Computed values

Ba2PdSe [Cmcm] | r2SCAN+rVV10 | percentage of solar radiation absorbed by an opaque slab 69 % | luminous transmittance of a 10 nm thick film 53 % | energy width ΔE of the hyperbolic window 0.00 eV | mean imaginary dielectric constant ε₂ due to interband transitions at wavelengths of 800 to 2500 nm 7.2